When ScCrO2(OH)2 in Fdd2 is calculated with r2SCAN meta-GGA, the largest altermagnetic splitting is 0.17 eV, the mean altermagnetic splitting is 0.043 eV and the lead of the best altermagnetic order over the best other is 1.5 meV per magnetic atom.
We ran r2SCAN+U on modified pyrochlore F₆Fe₂Rb and found that its largest altermagnetic splitting is 0.00 eV, its mean altermagnetic splitting is 0.001 eV and its lead of the best altermagnetic order over the best other is 2.6 meV per magnetic atom.
When I₆TcV in Cc, #9 is calculated with r2SCAN+rVV10, the largest altermagnetic splitting is 0.29 eV, the mean altermagnetic splitting is 0.077 eV and the lead of the best altermagnetic order over the best other is 1.3 meV per magnetic atom.
When F₄NaPd in P2₁/c, #14 is calculated with r2SCAN meta-GGA, the largest altermagnetic splitting is 0.11 eV, the mean altermagnetic splitting is 0.019 eV and the lead of the best altermagnetic order over the best other is 0.0 meV per magnetic atom.